Calculated properties

DFT-PBEsol run on RhTe2 in Pa-3 finished: unit cell volume (Z = 4) = 265.7 Å³
DFT-r2SCAN run on V13S25 (vanadium sulfide) in P-3 finished: conventional cell volume = 1388 Å³, number of atoms in the cell = 76
rVV10 run on C7H6ClN3O4S2 in P1 (remark: doubtful: the cell isn't fully relaxed) finished: unit cell volume (23 atoms) = 259.3 Å³, volume per atom = 11.28 Å³
DFT-r2SCAN run on Th-Ni-Sn compound Th3Ni3Sn4 in I-43d finished: cell volume V (Z = 4) = 900.8 Å³
DFT (LDA) run on hexagonal WO3 in P6/mmm finished: unit cell volume = 176.5 Å³, number of atoms in the cell = 12, volume per atom = 14.71 Å³
WC run on MgCaO2 (magnesium calcium oxide) in R-3m finished: unit-cell volume (hexagonal axes) = 139.0 Å³, number of atoms in the cell = 12
SevenNet-0 (machine-learned potential) run on Fe6GaBi in P-6m2 finished: volume of the unit cell (Z = 1) = 111.0 Å³, volume per atom = 13.87 Å³
PET-OMAD-S (machine-learned potential) run on Al7P3Bi2Sb2 in R3m finished: cell volume (hexagonal axes) = 1080 Å³, number of formula units Z = 3
PBE0 run on KLa3Lu2Ti2O12 in Pn-3 finished: unit cell volume (40 atoms) = 534.4 Å³, volume per atom = 13.36 Å³
PET-OMat-S (machine-learned potential) run on V-Pt-Zn compound V2Pt3Zn in P4/mmm finished: unit cell volume (6 atoms) = 86.50 Å³
MACE-MPA-0 (machine-learned potential) run on In3P2Sb in I-4m2 finished: unit cell volume = 354.7 Å³, number of atoms in the cell = 12, volume per atom = 29.56 Å³
DFT-r2SCAN run on Zr4As3 (zirconium arsenide) in I-43d finished: volume of the conventional unit cell (28 atoms) = 543.8 Å³, volume per atom = 19.42 Å³
DFT-PBEsol run on BaSrZr2O6 in Fm-3m finished: volume of the conventional unit cell = 575.4 Å³, number of formula units Z = 4
DFT-r2SCAN run on Mn4Si7 in P-4c2 finished: unit cell volume (44 atoms) = 513.0 Å³
r2SCAN+D4 run on GeSiSe4 in P21 finished: conventional cell volume = 330.6 Å³, number of atoms in the cell = 12
r2SCAN+rVV10 run on CsAg2AuS2 (cesium silver gold sulfide) in C2/m finished: volume of the conventional unit cell = 339.1 Å³, number of atoms in the cell = 12
MACE-MPA-0 (machine-learned potential) run on HfSiO4 in F-43m finished: volume of the unit cell = 561.5 Å³, number of atoms in the cell = 24, volume per atom = 23.40 Å³
PET-OMat-S (machine-learned potential) run on La2Sc2Ge2N in I4/mmm finished: unit cell volume = 312.9 Å³, number of atoms in the cell = 14
DFT-PBEsol run on Cr2GeC MAX phase finished: unit cell volume (8 atoms) = 86.80 Å³, volume per atom = 10.85 Å³
WC run on NiAs-type MgSe finished: volume of the conventional unit cell = 81.54 Å³, number of atoms in the cell = 4
r2SCAN+U run on Fe4(PO4)3(OH)3 in C2/c finished: cell volume V = 1062 Å³, number of atoms in the cell = 100
DFT-PBE run on ordered CsTa0.5Nb0.5O3 in Pmm2 finished: cell volume V (10 atoms) = 186.2 Å³
SevenNet-l3i5 (machine-learned potential) run on CsAg2I2Br in Cmcm finished: volume of the unit cell (Z = 4) = 1029 Å³, volume per atom = 42.86 Å³
PET-OMAD-S (machine-learned potential) run on Li-Hf-Zn-In compound Li4Hf2ZnIn5 in I4/mmm finished: cell volume (24 atoms) = 440.3 Å³